Computed values

Formula	Symmetry	Method	Result
In₂B₂P₃As	P3m1	PET-MAD-S 1.6 (machine-learned potential)	volume of the conventional unit cell (Z = 1) 138.3 Å³
InAlSn4As2	P-6m2	SevenNet-0 (machine-learned potential)	unit cell volume 212.8 Å³; number of atoms in the cell 8; volume per atom 26.60 Å³
Ba₇Ru₄O₁₅Cl₂	R3̄m	r²SCAN	unit cell volume (hexagonal axes, Z = 3) 1515 Å³
Pb₆Sn₆S₈TeSe₃	Cm	PET-OMAD-S (machine-learned potential)	conventional cell volume (48 atoms) 1243 Å³
LiLuSiO₄	Pnma	r2SCANh	unit cell volume (28 atoms) 322.3 Å³; volume per atom 11.51 Å³
niningerite (MgS)	-	GGA-PBEsol	unit cell volume (8 atoms) 138.8 Å³; volume per atom 17.35 Å³
PNF₂	Cmc2₁	rVV10	volume of the unit cell (16 atoms) 218.6 Å³; volume per atom 13.66 Å³
CrAsO₄	P2₁/c	r2SCAN+U	unit cell volume (12 atoms) 114.4 Å³; volume per atom 9.530 Å³
Co₈S₉Cl₆₀	P3	r²SCAN	unit-cell volume (77 atoms) 2302 Å³
In₂SbP	I4̄2d	r2SCAN+rVV10	unit cell volume (16 atoms) 474.9 Å³
Ca3MgFe2(CO3)6	P-1	r2SCAN+U	unit cell volume 325.8 Å³; number of atoms in the cell 30
GeCSn₆	Cmm2	r²SCAN	unit-cell volume 477.8 Å³; number of atoms in the cell 16
HgC₆As	P3	r2SCAN+rVV10	volume of the unit cell 205.9 Å³; number of formula units Z 2
YAl₃Ga₂N₆	P3m1	MACE-MPA-0 (machine-learned potential)	conventional cell volume 118.1 Å³; number of atoms in the cell 12
GeAs₂S₄	R3̄m	rVV10	volume of the unit cell (hexagonal axes, Z = 3) 443.7 Å³; volume per atom 21.13 Å³
K2ZnZrS4	P2/m	HSE	cell volume V (Z = 1) 183.2 Å³
SiGe	P2₁/m	r²SCAN	cell volume (12 atoms) 256.3 Å³
Ti₂N	R3̄m	r²SCAN	unit cell volume (hexagonal axes) 112.6 Å³; number of atoms in the cell 9; volume per atom 12.51 Å³
TiSn₃O₈	I4̄2m	PET-OMAD-S+D3(BJ) (machine-learned potential)	cell volume (Z = 2) 259.2 Å³
Bi₂O₂(CN₂)	Fmmm	r²SCAN	unit-cell volume (28 atoms) 421.4 Å³; volume per atom 15.05 Å³
Hg₂Mg₃S₄Se	R3m	PET-OMAD-S (machine-learned potential)	conventional cell volume (hexagonal axes) 729.7 Å³; number of formula units Z 3
ZrPt3	P63/mmc	r²SCAN	unit cell volume 130.3 Å³; number of formula units Z 2
TiTaSi	I4/mmm	r²SCAN	cell volume (12 atoms) 186.8 Å³
Zr₂B₃	Cmcm	PET-MAD-S 1.6 (machine-learned potential)	unit cell volume (20 atoms) 231.1 Å³